Formula & Space group & Theory & Result \\
\hline
Ba$_{2}$NiBiN & P4/mmm & r2SCAN+rVV10 & energy above hull 94 meV/atom; cohesive energy 4.08 eV/atom; states at Fermi level 0.33 per eV per atom; unenhanced Sommerfeld coefficient 3.85 mJ/(mol K²); density 7.05 g/cm³; formation energy with spin-orbit coupling -0.740 eV/atom \\
Ca$_{2}$Au$_{3}$Ga$_{2}$ & C2/m & r2SCAN & energy above hull 89 meV/atom; cohesive energy 3.51 eV/atom; states at Fermi level 0.45 per eV per atom; unenhanced Sommerfeld coefficient 7.42 mJ/(mol K²); density 9.21 g/cm³; formation energy with spin-orbit coupling -0.646 eV/atom \\
K$_{2}$Ga$_{2}$Sn & I4/mmm & r2SCAN & energy above hull 90 meV/atom; cohesive energy 2.33 eV/atom; states at Fermi level 0.25 per eV per atom; unenhanced Sommerfeld coefficient 2.95 mJ/(mol K²); density 3.53 g/cm³; formation energy with spin-orbit coupling -0.200 eV/atom \\
Ga$_{3}$Bi & P6$_{3}$/mmc & r2SCAN & energy above hull 207 meV/atom; cohesive energy 2.51 eV/atom; states at Fermi level 0.40 per eV per atom; unenhanced Sommerfeld coefficient 3.80 mJ/(mol K²); density 7.61 g/cm³; formation energy with spin-orbit coupling 0.201 eV/atom \\
LaTiSn$_{3}$ & P6$_{3}$/mmc & r2SCAN & energy above hull 0.0 meV/atom; cohesive energy 4.27 eV/atom; states at Fermi level 0.29 per eV per atom; unenhanced Sommerfeld coefficient 3.40 mJ/(mol K²); density 7.04 g/cm³; formation energy with spin-orbit coupling -0.597 eV/atom \\
SrAuSn$_{4}$ & Cmcm & r2SCAN & energy above hull 103 meV/atom; cohesive energy 3.35 eV/atom; states at Fermi level 0.41 per eV per atom; unenhanced Sommerfeld coefficient 5.82 mJ/(mol K²); density 7.59 g/cm³; formation energy with spin-orbit coupling -0.310 eV/atom \\
W$_{2}$Cr$_{3}$Mn & R$\bar{3}$m & r2SCAN & energy above hull 234 meV/atom; cohesive energy 4.70 eV/atom; states at Fermi level 0.82 per eV per atom; unenhanced Sommerfeld coefficient 11.64 mJ/(mol K²); density 12.35 g/cm³; formation energy with spin-orbit coupling 0.238 eV/atom \\
La$_{3}$Co$_{2}$Ge$_{7}$ & Cmmm & r2SCAN & energy above hull 55 meV/atom; cohesive energy 4.63 eV/atom; states at Fermi level 0.56 per eV per atom; unenhanced Sommerfeld coefficient 15.8 mJ/(mol K²); density 7.21 g/cm³ \\
YNi$_{2}$GeP & I4mm & r2SCAN & energy above hull 4 meV/atom; cohesive energy 5.06 eV/atom; states at Fermi level 0.42 per eV per atom; unenhanced Sommerfeld coefficient 4.95 mJ/(mol K²); density 6.92 g/cm³ \\
Ca$_{5}$LaAg$_{6}$ & Cmmm & r2SCAN & energy above hull 25 meV/atom; cohesive energy 2.91 eV/atom; states at Fermi level 0.72 per eV per atom; unenhanced Sommerfeld coefficient 20.4 mJ/(mol K²); density 5.36 g/cm³ \\
Ag6UF12 & R-3 & r2SCAN & energy above hull 48 meV/atom; cohesive energy 3.74 eV/atom; states at Fermi level 0.36 per eV per atom; unenhanced Sommerfeld coefficient 16.1 mJ/(mol K²); density 5.97 g/cm³; formation energy with spin-orbit coupling -1.999 eV/atom \\
InHfTe$_{2}$ & R3m & r2SCAN+rVV10 & energy above hull 109 meV/atom; cohesive energy 4.21 eV/atom; states at Fermi level 0.45 per eV per atom; unenhanced Sommerfeld coefficient 4.28 mJ/(mol K²); density 7.80 g/cm³; formation energy with spin-orbit coupling -0.618 eV/atom \\
Pd$_{6}$In$_{2}$Sb & P$\bar{6}$2m & r2SCAN & energy above hull 42 meV/atom; cohesive energy 4.04 eV/atom; states at Fermi level 0.34 per eV per atom; unenhanced Sommerfeld coefficient 7.29 mJ/(mol K²); density 10.71 g/cm³; formation energy with spin-orbit coupling -0.486 eV/atom \\
MgIrZn$_{4}$ & P6/mmm & r2SCAN & energy above hull 66 meV/atom; cohesive energy 2.70 eV/atom; states at Fermi level 0.22 per eV per atom; unenhanced Sommerfeld coefficient 3.12 mJ/(mol K²); density 9.16 g/cm³; formation energy with spin-orbit coupling -0.237 eV/atom \\
YNi$_{2}$RhGa$_{4}$ & R$\bar{3}$m & r2SCAN & energy above hull 91 meV/atom; cohesive energy 4.34 eV/atom; states at Fermi level 0.41 per eV per atom; unenhanced Sommerfeld coefficient 7.84 mJ/(mol K²); density 7.80 g/cm³ \\
La$_{6}$Ir$_{3}$O & Cmc2$_{1}$ & r2SCAN & energy above hull 19 meV/atom; cohesive energy 5.97 eV/atom; states at Fermi level 0.67 per eV per atom; unenhanced Sommerfeld coefficient 15.8 mJ/(mol K²); density 8.37 g/cm³; formation energy with spin-orbit coupling -1.171 eV/atom \\